Simulation summary

Task: estimate the MACE-MPA-0 (machine-learned potential) result for SnTi2N2O [I4mm].
Answer: unit cell volume (12 atoms) 149.7 Å³ and volume per atom 12.47 Å³

Q: What does DFT (r2SCAN) give for LiOs2Ir2 [P63/mmc]?
A: The volume of the unit cell (10 atoms) is 139.4 Å³.

Task: estimate the DFT (PBEsol) result for BaSr2Zr3O9 [P4/mmm].
Answer: volume of the conventional unit cell 214.8 Å³, number of formula units Z 1 and volume per atom 14.32 Å³

Task: estimate the MACE-MPA-0 (machine-learned potential) result for UFeGa [P-62m].
Answer: unit-cell volume 147.4 Å³ and number of formula units Z 3

Task: estimate the DFT (PBEsol) result for Y2Pd4AlSn [P4/mmm].
Answer: unit cell volume (Z = 1) 145.0 Å³

Q: What does SevenNet-0+D3(BJ) (machine-learned potential) give for MnO2 (manganese dioxide) [Pnnm] (remark: not the ground state; doubtful)?
A: The conventional cell volume (Z = 2) is 57.61 Å³ and the volume per atom is 9.601 Å³.

Task: estimate the DFT (PBEsol) result for K5CuBi2 [R-3m].
Answer: unit cell volume (hexagonal axes) 881.2 Å³ and number of atoms in the cell 24

Q: What does PET-MAD-S 1.6 (machine-learned potential) give for CuSn [P2/m] (remark: doubtful: it relaxed to a cell whose proportions differ from the given one's by over 8%)?
A: The volume of the conventional unit cell (Z = 3) is 113.8 Å³ and the volume per atom is 18.96 Å³.

Q: What does PET-OMat-S (machine-learned potential) give for β-NaFeO2-type magnesium silicon nitride?
A: The volume of the unit cell is 173.7 Å³ and the number of formula units Z is 4.

Q: What does DFT (r2SCAN) give for Hf9SbTe17 [P3m1]?
A: The volume of the conventional unit cell is 865.3 Å³ and the number of formula units Z is 1.

Q: What does PBE+D3 give for Ag3BiO3 [R3c]?
A: The unit cell volume (hexagonal axes) is 710.9 Å³, the number of formula units Z is 6 and the volume per atom is 16.93 Å³.

Q: What does PET-OMat-S (machine-learned potential) give for CaMnRuGe2 [I-4m2]?
A: The unit cell volume (10 atoms) is 180.7 Å³ and the volume per atom is 18.07 Å³.

Task: estimate the DFT (PBEsol) result for Rb2TiBr4I2 [C2/m].
Answer: unit cell volume (18 atoms) 617.3 Å³

Q: What does SOGGA give for Hf2AuIn [I4/mmm]?
A: The volume of the unit cell (8 atoms) is 154.6 Å³.

Task: estimate the r²SCAN+rVV10 result for La4P2SeCl [P2/m].
Answer: cell volume (Z = 1) 218.8 Å³

Task: estimate the DFT (r2SCAN) result for BaHfWN4 [P21/m].
Answer: cell volume (14 atoms) 236.2 Å³